We ran DFT-PBEsol on Ba2B6O9(OH)4 [P21, no. 4] and found that its unit-cell volume is 489.0 Å³ and its number of atoms in the cell is 50.
We ran PET-OMat-S (machine-learned potential) on Cd6SSe2Te3 [P3m1, no. 156] and found that its unit-cell volume (Z = 1) is 388.8 Å³ and its volume per atom is 32.40 Å³.
We ran DFT (r2SCAN) on titanium oxide (Ti8O13) [R-3, no. 148] and found that its unit-cell volume (hexagonal axes) is 721.3 Å³ and its number of atoms in the cell is 63.
When W2GeSi3 [Amm2] is calculated with PET-OMAD-S (machine-learned potential), the unit-cell volume is 165.1 Å³, the number of formula units Z is 2 and the volume per atom is 13.76 Å³.
We ran TM on GaAl3N3Sb [Cm, no. 8] and found that its unit-cell volume is 248.3 Å³, its number of formula units Z is 2 and its volume per atom is 15.52 Å³.
We ran DFT (r2SCAN) on delafossite KCeS2 and found that its unit-cell volume (hexagonal axes, Z = 3) is 341.6 Å³.
When hafnium tin oxide (Hf2Sn2O) [P-3m1, no. 164] is calculated with r2SCAN-L, the unit-cell volume (Z = 1) is 101.8 Å³ and the volume per atom is 20.36 Å³.
When Ge4Te3Se [R3m, no. 160] is calculated with r2SCAN+rVV10, the unit-cell volume (hexagonal axes) is 633.6 Å³ and the number of formula units Z is 3.